| crystal | space group | system | method | remark | Sommerfeld coefficient γ [mJ/(mol K²)] | experiment |
|---|---|---|---|---|---|---|
| NbIrAl$_{2}$ | P4/mmm | - | PBEsol+DMFT | - | 2.768 | - |
| niobium monoselenide (NbSe) | P6$_{3}$/mmc | - | PBEsol+DMFT | - | 4.520 | - |
| Ru$_{2}$Sb$_{3}$ | R$\bar{3}$c | at the lattice parameters of Fe$_{2}$Sb$_{3}$ | PBEsol+DMFT | - | 7.380 | - |
| RhCu$_{3}$Pd$_{2}$ | P4/mmm | - | PBEsol+DMFT | - | 22.398 | - |
| RuY2F2 | I4/mmm | (101) surface plane, film 13.5 angstroms in thickness | PBEsol+DMFT | - | 5.260 | - |
| Pt$_{2}$NiAg | R$\bar{3}$m | - | PBEsol+DMFT | - | 30.032 | - |
| NbIr2Cu | P4/mmm | - | PBEsol+DMFT | - | 2.364 | - |
| Hf$_{2}$Mn$_{3}$Ir | R$\bar{3}$m | biaxially strained by -2% in the (11$\bar{2}$0) plane | PBEsol+DMFT | not the ground state | 102.54 | - |
| triiron aluminide (Fe3Al) | P6$_{3}$/mmc | - | PBEsol+DMFT | - | 84.60 | - |
| Ru$_{3}$Sn$_{4}$ | R$\bar{3}$m | - | PBEsol+DMFT | - | 8.981 | - |
| α-MoB2 | P6/mmm | -1.5% biaxial strain in the (11-20) plane | PBEsol+DMFT | - | 3.930 | unstrained MoB2 (phase not stated): Sommerfeld coefficient = 3.39 mJ/(mol K²) |
| MgPt2Ni | Cmmm | - | PBEsol+DMFT | - | 16.364 | - |
| CaCo2B2O | I4/mmm | - | PBEsol+DMFT | - | 1.506 | - |
| Mn$_{3}$Ge | P6$_{3}$/mmc | at p = 8 GPa | PBEsol+DMFT | - | 61.92 | Mn3Ge (phase not stated) at ambient pressure: Sommerfeld coefficient = 22.48 mJ/(mol K²) (single crystal, fit over 2-15 K, low-temperature specific heat) |
| AlCoRuNi | Pmmm | - | PBEsol+DMFT | - | 77.44 | - |
| TiGaSb | P4/nmm | - | PBEsol+DMFT | - | 8.124 | - |
| iron monosilicide (FeSi) | P2$_{1}$/c | - | PBEsol+DMFT | - | 9.706 | FeSi (cubic, P213): Sommerfeld coefficient = 5.1 mJ/(mol K²) (linear term below 0.1 K, from defect-induced carriers) |
| titanium(III) nitride (TiN) | P$\bar{6}$2m | - | PBEsol+DMFT | - | 5.704 | TiN (Fm-3m): Sommerfeld coefficient = 2.5 mJ/(mol K²) (low-temperature specific heat) |
| Ni$_{8}$SnAs$_{2}$ | P$\bar{1}$ | (0 0 1) surface plane, 6.0 Å thick layer | PBEsol+DMFT | - | 44.86 | - |
| NbAu$_{6}$Ag | C2/m | - | PBEsol+DMFT | - | 9.952 | - |
| Nb2WVS8 | Pmm2 | - | PBEsol+DMFT | - | 29.66 | - |
| ZrTiSi | P4/nmm | - | PBEsol+DMFT | - | 5.124 | - |
| VMn$_{2}$Si | P4/mmm | - | PBEsol+DMFT | - | 14.044 | - |
| trichromium silicide (Cr3Si) | Pm$\bar{3}$n | - | PBEsol+DMFT | - | 8.084 | - |
| Ge$_{5}$MoRh$_{4}$ | P4/mmm | - | PBEsol+DMFT | - | 14.85 | - |
| Cr$_{5}$Al | Cmmm | - | PBEsol+DMFT | - | 29.346 | - |
| Ba2Ni2Pd2Sb3 | I-4m2 | on the lattice of Ba2Pt2Pd2Sb3 | PBEsol+DMFT | doubtful: differences from other cells or methods may come from unequal k-meshes, smearings or other settings | 44.694 | - |
| NiIn | P6/mmm | at the lattice parameters of CuIn | PBEsol+DMFT | - | 3.114 | - |
| Ta$_{2}$Nb$_{3}$W | R$\bar{3}$m | - | PBEsol+DMFT | - | 5.442 | - |
| MoPtNi$_{2}$ | I$\bar{4}$m2 | (1 0 0) surface plane, 3.6 Å thick layer | PBEsol+DMFT | - | 19.200 | - |
| VPd$_{3}$ | Pm$\bar{3}$m | - | PBEsol+DMFT | - | 73.76 | - |
| HfTiVSe$_{6}$ | Cm | ε = +3% along [010], all other strain components zero | PBEsol+DMFT | - | 47.016 | - |